rhombohedral Ce1 Rb4 Te8 Y3 [No. 166] was studied in r2SCAN+rVV10, where its formation energy equals -1.7 eV per atom.
Within PET-MAD-S 1.6 (machine-learned potential), SrS3 [Pc] is found to have a formation energy of -1.2 eV per atom.
orthorhombic Co1 Ni14 Pt1 [No. 38] was studied in PBEsol, where its formation energy equals 0.0 eV per atom.
orthorhombic Ge1 S3 Sn1 [No. 62] was studied in rev-vdW-DF2, where its formation energy equals -0.4 eV per atom.
Within optB88-vdW, C2H6IN [Pbca] is found to have a formation energy of -0.1 eV per atom.
RbAgRuF6 [P312] was studied in r2SCAN, where its formation energy equals -2.1 eV per atom.
Cr5As4 [I4/m] was studied in r2SCAN, where its formation energy equals -0.3 eV per atom.
Within MACE-MPA-0 (machine-learned potential), triclinic Au3 In2 Ni2 Pd2 [No. 2] (P-1 ordered phase, 57% dissimilar pairs) is found to have a formation energy of -0.2 eV per atom.
Within r2SCAN+U, bonshtedtite (sodium iron carbonophosphate) is found to have a formation energy of -2.2 eV per atom.
TcHICl6 [P1] was studied in r2SCAN+rVV10, where its formation energy equals -0.7 eV per atom.
hexagonal Ga1 Y1 Zn1 [No. 194] was studied in r2SCAN, where its formation energy equals -0.7 eV per atom.
trigonal CBTS [No. 152] was studied in HSE06, where its formation energy equals -1.0 eV per atom.